Simulation summary

Within CCSD(T) embedded in RPA+, H interstitial migration in corundum aluminium oxide (1+ charge state) (remark: this method missed its lab check) is found to have a migration barrier in all three dimensions of 0.90 eV. Within r²SCAN, Fe interstitial migration in orthorhombic yttrium(III) fluoride (3+ charge state, unpaired electrons: 5) is found to have an energy barrier for migration along [0 1 0] of 1.73 eV and an activation barrier for 3D migration (upper bound) of 2.20 eV.